Simulation summary

Within r²SCAN with HSE06 band edges, a $\mathrm{V_{O}}$ center in rhombohedral BaZrB$_2$O$_6$ [R$\bar{3}$] (remark: further charges may be stable) is found to have a (0/2+) level relative to the valence band maximum of 3.32 eV, a (0/2+) level's depth below the conduction band minimum of 2.73 eV, a (1-/0) level relative to the valence band maximum of 5.20 eV, a (1-/0) level's depth below the conduction band minimum of 0.86 eV, a (2-/1-) level relative to the valence band maximum of 5.73 eV and a (2-/1-) level's depth below the conduction band minimum of 0.32 eV.
A $\mathrm{V_{Se}}$ center in wurtzite MgSe [P6$_3$mc] was studied in DFT-HSE06, where its (0/2+) level relative to the valence band maximum equals 2.09 eV and its (0/2+) level's depth below the conduction band minimum equals 1.59 eV.
A $\mathrm{P_{i}}$ center in trigonal Ca$_2$SrP$_2$ [P$\bar{3}$m1] was studied in r²SCAN+rVV10 with HSE06 band edges (remark: further charges may be stable), where its (2+/3+) level relative to the valence band maximum equals 0.04 eV, its (2+/3+) level's depth below the conduction band minimum equals 2.28 eV, its (1+/2+) level relative to the valence band maximum equals 0.33 eV, its (1+/2+) level's depth below the conduction band minimum equals 1.99 eV, its (1-/1+) level relative to the valence band maximum equals 1.15 eV and its (1-/1+) level's depth below the conduction band minimum equals 1.17 eV.
Within DFT-HSE06, Te vacancy in Zn2TeSe [I-42d] is found to have a (0/2+) level relative to the valence band maximum of 1.16 eV, a (0/2+) level's depth below the conduction band minimum of 1.13 eV, a (2-/0) level relative to the valence band maximum of 1.86 eV and a (2-/0) level's depth below the conduction band minimum of 0.42 eV.
Within PBE0, the ($\mathrm{Sr_{Hf}}$–$\mathrm{Ca_{Hf}}$) defect complex in monoclinic HfO$_2$ (remark: the host may rearrange around Ca_Hf–Sr_Hf(-1); the host may rearrange around Ca_Hf–Sr_Hf(-2)) is found to have a (2-/1-) level relative to the valence band maximum of 1.44 eV.
Within DD-RSH-CAM, a $\mathrm{F_{O}}$ center in monoclinic Bi$_2$Se$_3$O$_9$ [P2$_1$/c] (on the 4e position, fractional coordinates 0.06, 0.05, 0.43) (remark: further charges may be stable) is found to have a (1-/1+) level relative to the valence band maximum of 3.51 eV and a (1-/1+) level's depth below the conduction band minimum of 2.35 eV.
A vanadium substitutional on dysprosium in monoclinic Dy$_2$OS$_2$ [P2$_1$/c] (on the 4e position, fractional coordinates 0.08, 0.14, 0.32) was studied in r²SCAN with HSE06 band edges (remark: 4f levels left out), where its (1+/2+) level relative to the valence band maximum equals 0.34 eV, its (1+/2+) level's depth below the conduction band minimum equals 3.20 eV, its (0/1+) level relative to the valence band maximum equals 0.99 eV, its (0/1+) level's depth below the conduction band minimum equals 2.55 eV, its (1-/0) level relative to the valence band maximum equals 2.11 eV and its (1-/0) level's depth below the conduction band minimum equals 1.43 eV.
A $\mathrm{C_{As}}$ center in cubic AlIn$_3$As$_4$ [P$\bar{4}$3m] was studied in r²SCAN+rVV10 with HSE06 band edges, where its (1-/0) level relative to the valence band maximum equals 0.04 eV and its (1-/0) level's depth below the conduction band minimum equals 0.99 eV.
A $\mathrm{V_{O}}$ center in Zr$_2$La$_2$O$_7$ pyrochlore (frac. coords [0.42, 0.12, 0.12], Wyckoff symbol 48f) was studied in DD-RSH-CAM (remark: further charges may be stable), where its (1+/2+) level relative to the valence band maximum equals 4.52 eV, its (1+/2+) level's depth below the conduction band minimum equals 2.20 eV, its (0/1+) level relative to the valence band maximum equals 5.23 eV, its (0/1+) level's depth below the conduction band minimum equals 1.50 eV, its (1-/0) level relative to the valence band maximum equals 5.54 eV and its (1-/0) level's depth below the conduction band minimum equals 1.18 eV.
Within DFT-HSE06, interstitial Mo in ZrO2 [P42/nmc] is found to have a (2+/3+) level relative to the valence band maximum of 2.65 eV and a (2+/3+) level's depth below the conduction band minimum of 3.07 eV.
Interstitial H in AuGeAs [C2] was studied in r²SCAN with HSE06 band edges, where its (0/1+) level relative to the valence band maximum equals 0.45 eV and its (0/1+) level's depth below the conduction band minimum equals 0.00 eV.
Within r²SCAN with HSE06 band edges, Mg vacancy in MgGa4O7 [C2/c] (remark: further charges may be stable) is found to have a (2-/1-) level relative to the valence band maximum of 2.07 eV and a (2-/1-) level's depth below the conduction band minimum of 2.44 eV.
Within DFT-HSE06, O vacancy in BaZn(CO3)F2 [P63/m] (remark: further charges may be stable) is found to have a (0/2+) level relative to the valence band maximum of 2.86 eV, a (0/2+) level's depth below the conduction band minimum of 4.29 eV, a (1-/0) level relative to the valence band maximum of 6.24 eV, a (1-/0) level's depth below the conduction band minimum of 0.91 eV, a (2-/1-) level relative to the valence band maximum of 6.80 eV and a (2-/1-) level's depth below the conduction band minimum of 0.35 eV.
A $\mathrm{Cl_{S}}$ center in rhombohedral MoS$_2$ (site 3a: 0 0 0.42) was studied in r²SCAN+rVV10 with HSE06 band edges, where its (0/1+) level relative to the valence band maximum equals 0.96 eV and its (0/1+) level's depth below the conduction band minimum equals 0.46 eV.
A $\mathrm{H_{i}}$ center in monoclinic LiC$_2$O$_2$ [C2/m] was studied in DFT-HSE06, where its (1-/1+) level relative to the valence band maximum equals 2.03 eV and its (1-/1+) level's depth below the conduction band minimum equals 1.67 eV.
Within DFT-HSE06, interstitial Li in amorphous TeO2 (mean over sites) (remark: this method failed its lab check; a learned potential made the glass; the carrier often lies away from the defect) is found to have a (0/1+) level relative to the valence band maximum of 2.91 eV and a (0/1+) level's depth below the conduction band minimum of 1.01 eV.
Within DFT-HSE06, a $\mathrm{C_{Sb}}$ center in half-Heusler PdScSb is found to have a (1-/0) level relative to the valence band maximum of 0.02 eV and a (1-/0) level's depth below the conduction band minimum of 0.45 eV.
A $\mathrm{N_{O}}$ center in trigonal NbBaSbO$_6$ [P$\bar{3}$1c] was studied in DFT-HSE06, where its (1-/0) level relative to the valence band maximum equals 2.10 eV and its (1-/0) level's depth below the conduction band minimum equals 2.10 eV.
Within r²SCAN+rVV10 with HSE06 band edges, a $\mathrm{La_{Ca}}$ center in monoclinic Al$_2$CaBa$_2$As$_4$ [C2/m] is found to have a (0/1+) level relative to the valence band maximum of 0.82 eV and a (0/1+) level's depth below the conduction band minimum of 0.02 eV.
Within DD-RSH-CAM, interstitial N in La4N2Se3 [C2/c] (remark: further charges may be stable) is found to have a (1+/3+) level relative to the valence band maximum of 1.22 eV, a (1+/3+) level's depth below the conduction band minimum of 1.38 eV, a (0/1+) level relative to the valence band maximum of 1.65 eV, a (0/1+) level's depth below the conduction band minimum of 0.95 eV, a (1-/0) level relative to the valence band maximum of 1.77 eV and a (1-/0) level's depth below the conduction band minimum of 0.83 eV.
Interstitial Hg in HgZnSe2 [I-42d] was studied in DFT-HSE06 (remark: further charges may be stable), where its (1+/2+) level relative to the valence band maximum equals 0.98 eV, its (1+/2+) level's depth below the conduction band minimum equals 0.02 eV, its (0/1+) level relative to the valence band maximum equals 1.00 eV and its (0/1+) level's depth below the conduction band minimum equals 0.00 eV.
Within r²SCAN+rVV10 with HSE06 band edges, a $\mathrm{O_{Bi}}$ center in cubic Bi$_4$Cu$_3$La$_3$ [I$\bar{4}$3d] is found to have a (0/1+) level relative to the valence band maximum of 0.08 eV and a (0/1+) level's depth below the conduction band minimum of 0.46 eV.
A $\mathrm{Te_{Al}}$ center in tetragonal Al$_2$BaTe$_4$ [P4/nbm] (Wyckoff position 2d (0.75, 0.25, 0.5)) was studied in DFT-HSE06, where its (2-/1-) level relative to the valence band maximum equals 2.17 eV, its (2-/1-) level's depth below the conduction band minimum equals 0.09 eV, its (3-/2-) level relative to the valence band maximum equals 2.23 eV and its (3-/2-) level's depth below the conduction band minimum equals 0.02 eV.
A vanadium substitutional on zinc in monoclinic ZnCdSe$_2$ [Cm] (site 2a: 0.49 0 0.48) was studied in r²SCAN+rVV10 with HSE06 band edges, where its (0/1+) level relative to the valence band maximum equals 1.29 eV and its (0/1+) level's depth below the conduction band minimum equals 0.56 eV.
Within DD-RSH-CAM, a $\mathrm{H_{i}}$ center in xenotime-type HoAsO$_4$ (remark: 4f levels left out) is found to have a (1-/1+) level relative to the valence band maximum of 5.65 eV and a (1-/1+) level's depth below the conduction band minimum of 2.47 eV.
Within DFT-HSE06, Cl on O's site in AgTaO3 [R-3c] (remark: further charges may be stable) is found to have a (0/1+) level relative to the valence band maximum of 3.37 eV and a (0/1+) level's depth below the conduction band minimum of 0.00 eV.
A $\mathrm{F_{O}}$ center in monoclinic TaBiBa$_2$O$_6$ (crystallographic position 8j, x/a = 0.03, y/b = 0.27, z/c = 0.31) was studied in r²SCAN with HSE06 band edges (remark: The perfect crystal gains by a distortion that a defect or a carrier set off in another calculation, so it is probably unstable at 0 K, and these numbers are for the undistorted form), where its (0/1+) level relative to the valence band maximum equals 2.83 eV.
Within r²SCAN with HSE06 band edges, a $\mathrm{F_{O}}$ center in orthorhombic TaRhSr$_4$O$_8$ [Cmmm] (Wyck. 4i, x/a = 0, y/b = 0.16, z/c = 0) is found to have a (0/1+) level relative to the valence band maximum of 2.31 eV, a (0/1+) level's depth below the conduction band minimum of 1.19 eV, a (1-/0) level relative to the valence band maximum of 2.42 eV and a (1-/0) level's depth below the conduction band minimum of 1.08 eV.
Within DFT-HSE06, a $\mathrm{Mg_{i}}$ center in niningerite (MgS) (remark: further charges may be stable) is found to have a (1+/2+) level relative to the valence band maximum of 3.31 eV and a (1+/2+) level's depth below the conduction band minimum of 0.50 eV.
Cd on Ag's site in AgCd2GaS4 [I-42m] was studied in r²SCAN with HSE06 band edges, where its (0/1+) level relative to the valence band maximum equals 2.07 eV and its (0/1+) level's depth below the conduction band minimum equals 0.03 eV.
A $\mathrm{V_{Cd}}$ center in tetragonal Cd$_3$HgTe$_4$ [P$\bar{4}$m2] (Wyckoff position 2f (0.5, 0.5, 0.25)) was studied in r²SCAN+rVV10 with HSE06 band edges, where its (0/2+) level relative to the valence band maximum equals 0.16 eV, its (0/2+) level's depth below the conduction band minimum equals 0.95 eV, its (1-/0) level relative to the valence band maximum equals 0.32 eV, its (1-/0) level's depth below the conduction band minimum equals 0.80 eV, its (2-/1-) level relative to the valence band maximum equals 0.34 eV and its (2-/1-) level's depth below the conduction band minimum equals 0.77 eV.
Within r²SCAN with HSE06 band edges, P on Se's site in ternary skutterudite Rh2Ge3Se3 [R-3] (site 18f at 0.02 0.19 0.33) is found to have a (1-/0) level relative to the valence band maximum of 0.01 eV and a (1-/0) level's depth below the conduction band minimum of 0.96 eV.